First-principles data

When the Ta-W compound TaW7 (Im-3m, cubic) is calculated with r2SCAN, the equilibrium crystal shape (ECS) elongation is 1, the Wulff shape flatness is 1, the Wulff area fraction of the main facet family is 55 %, the area-averaged γ of the equilibrium crystal shape (ECS) is 3.60 J/m², the E_form (5 nm NP) is 0.397 eV per atom and the sphericity (Wulff construction) is 0.96.

When RbFeOsP2 (rubidium iron osmium phosphide) (I-4m2, tetragonal) is calculated with r2SCAN, the Fe 3d projected DOS at the Fermi level (states/eV per Fe atom) is 0.97, the Os 5d projected DOS at the Fermi level (states/eV per Os atom) is 0.90 and the P 3p projected DOS at the Fermi level (states/eV per P atom) is 0.25.

When CrMnSi2 (chromium manganese silicide) (P2_1, monoclinic) is calculated with HSE06, the calculated electronic band gap is 0.0 eV.

We ran r2SCAN on Y3Mg7Pt4 (C2/m) and found that its electronic density of states N(EF) with SO coupling is 0.53 per eV per atom and its E_coh (SOC) is 3.96 eV per atom.

When GaN (10-10) (P6_3mc) on a SiC (110) (F-43m) substrate, lattice match 3 is calculated with r²SCAN+rVV10, the work per unit area to separate the interface into two free surfaces is 2.85 J/m², the shortest nearest-neighbour distance across the interface is 1.59 Å and the potential step due to the interface dipole is -0.875 eV.

When TlVF8 (thallium vanadium fluoride) (Amm2, orthorhombic) (+1% uniaxial strain along [001]) is calculated with BEEF-vdW, the calculated direct gap Eg,dir is 2.298 eV.

We ran r2SCAN on CaGe (Cmcm) and found that its bare Drude plasma energy is 2.48 eV, its minimum unscreened plasma energy over polarizations is 1.66 eV, its energy of the lowest plasmon mode is 13.63 eV, its total solar absorptance of an opaque surface is 59 %, its visible light transmittance of a 10 nm film is 27 % and its bandwidth of hyperbolic dispersion is 0.07 eV.

When a random alloy of Ru0.5Ge0.5O2 (P42/mnm) is calculated with r2SCAN, the V/N is 10 A^3/atom.

When the O self-interstitial in BaTi5O11 (barium titanium oxide) (P2_1/c, monoclinic) is calculated with HSE06, the transition level ε(4+/3+) measured from the VBM is 1.11 eV, the transition level ε(4+/3+) measured down from the CBM is 3.26 eV, the transition level ε(3+/1+) measured from the VBM is 1.48 eV, the transition level ε(3+/1+) measured down from the CBM is 2.89 eV, the transition level ε(1+/0) measured from the VBM is 1.54 eV and the transition level ε(1+/0) measured down from the CBM is 2.83 eV.

When NbAs (I41md) is calculated with r2SCAN, the single-crystal elastic constant C11 is 293 GPa, the single-crystal elastic constant C12 is 139 GPa, the single-crystal elastic constant C13 is 114 GPa, the single-crystal elastic constant C33 is 239 GPa, the single-crystal elastic constant C44 is 92.4 GPa and the single-crystal elastic constant C66 is 171 GPa.

We ran r²SCAN+rVV10 with HSE06 band edges on La replacing Ba in BaMgTe2 (barium magnesium telluride) (Pnma, orthorhombic) (in the growth that favours it most) and found that its formation energy (EF = Eg/2) is -0.43 eV.

We ran r²SCAN+rVV10 on CdMgSSe (P3m1, trigonal) and found that its root-mean-square displacement of Mg along one axis at 298 K is 0.123 Å, its root-mean-square displacement of Cd along one axis at 298 K is 0.141 Å, its root-mean-square displacement of Se along one axis at 298 K is 0.126 Å and its root-mean-square displacement of S along one axis at 298 K is 0.114 Å.

When C12H18Cl4N4Zn (P-1) is calculated with r²SCAN+rVV10, the principal component of the electric field gradient at the zinc site is -1.10 ×10²¹ V/m², the ηQ(Zn) is 0.72, the size of the Zn NMR quadrupolar coupling CQ is 3.23 MHz and the Zn NQR frequency ν_NQR (highest line) is 0.895 MHz.

We ran r2SCAN on F12INa6 (R-3, rhombohedral) and found that its V/N is 15 A^3/atom.

We ran r²SCAN+rVV10 on Sr2ZnAs (strontium zinc arsenide) (Amm2, orthorhombic) and found that its ΔHf is -0.8 eV per atom.

We ran r2SCAN on TlRhF4 (thallium rhodium fluoride) (C2/c, monoclinic) and found that its single-crystal elastic constant C11 is 78.3 GPa, its single-crystal elastic constant C12 is 29.3 GPa, its single-crystal elastic constant C13 is 38.3 GPa, its single-crystal elastic constant C22 is 71.1 GPa, its single-crystal elastic constant C23 is 47.5 GPa and its single-crystal elastic constant C33 is 58.4 GPa.

We ran HSE06 on Mg on Cu's site in Cu6TaNbSe8 (F-43m) (remark: further charges may be stable) and found that its transition level ε(1+/0) measured from the VBM is 1.48 eV and its transition level ε(1+/0) measured down from the CBM is 0.82 eV.

We ran r²SCAN+U+rVV10 on ClCr2FO2 (Pmm2, orthorhombic) and found that its principal component of the electric field gradient at the chlorine site is -10.7 ×10²¹ V/m², its ηQ(Cl) is 0.31, its size of the Cl NMR quadrupolar coupling CQ is 21.2 MHz, its Cl NQR frequency ν_NQR (highest line) is 10.8 MHz, its principal component of the electric field gradient at the fluorine site is 7.84 ×10²¹ V/m² and its ηQ(F) is 0.84.

When MoB2 (10-14) (R-3m) on a TlBiTe2 (0001) (R-3m) substrate is calculated with r²SCAN+rVV10 (remark: this method failed a lab check: work of separation), the work per unit area to separate the interface into two free surfaces is 0.850 J/m².

When BaSrRe2O6 (barium strontium rhenium oxide) (Fm-3m, cubic) is calculated with HSE06, the magnetic moment per atom is 0.0 μB/atom.

We ran r2SCAN on Sr2La2MgTi3O12 (P1) and found that its electron effective mass for density of states calculations is 2.3 m0, its Nc at 300 K is 8.6e+19 cm^-3, its ΔE to next CB is 0.45 eV, its mh is 3.0 m0, its mdh* is 4.1 m0 and its Nv at 300 K is 2.1e+20 cm^-3.

When the Au-In compound Au3In (P6_3/mmc, hexagonal) is calculated with r2SCAN, the electronic density of states N(EF) with SO coupling is 0.34 per eV per atom.

When Ti4CuInC2 (P-6m2) is calculated with MS-B86bl, the V/N is 14 A^3/atom.

When Ce2HfSe5 (cerium hafnium selenide) (Pnma, orthorhombic) is calculated with r2SCAN, the magnetic moment per atom is 0.2 μB/atom.